Computed values

crystal & symmetry & case & functional & remark & result \\
\hline
nickel scandium oxide Ni₂Sc₂O₇ & No. 227 & Sc vacancy & DFT-HSE06 & further charges may be stable & transition level above valence band (+3/+2) 0.47 eV; transition level below conduction band (+3/+2) 1.53 eV; transition level above valence band (+2/0) 0.48 eV; transition level below conduction band (+2/0) 1.52 eV; transition level above valence band (0/-2) 0.84 eV; transition level below conduction band (0/-2) 1.16 eV \\
defect chalcopyrite zinc gallium telluride & No. 82 & Te antisite on the Zn site & DD-RSH-CAM & - & transition level above valence band (+2/+1) 0.17 eV; transition level below conduction band (+2/+1) 1.80 eV; transition level above valence band (+1/0) 0.57 eV; transition level below conduction band (+1/0) 1.40 eV; transition level above valence band (0/-1) 1.37 eV; transition level below conduction band (0/-1) 0.60 eV \\
magnesium vanadium nitride Mg₂VN₃ & No. 36 & substitutional Si impurity at the vanadium site & r2SCAN with HSE06 band edges & further charges may be stable & transition level above valence band (0/-1) 0.87 eV; transition level below conduction band (0/-1) 2.19 eV \\
wurtzite gallium nitride & - & substitutional C impurity at the Ga site complexed with a substitutional S impurity at the N site & DFT-HSE06 & - & transition level above valence band (+2/+1) 2.48 eV; transition level below conduction band (+2/+1) 0.71 eV \\